Calculated properties

Cu2CdGeTe2Se2 in Fmm2 was studied in r2SCAN+rVV10, where its normalized first moment of the occupied Se 4p projected density of states about EF equals -3.87 eV. Within r2SCAN+rVV10, InSb₃ in Cmcm is found to have a normalized first moment of the occupied Sb 5p projected density of states about EF of -2.82 eV.